DFT results

Q: What does HSE06 with r2SCAN's spin-orbit shift give for a vertical MgBr2/ZrS3 heterostructure of monolayers?
A: The computed energy gap of ZrS3 is 2.01 eV and the computed energy gap of MgBr2 is 5.90 eV.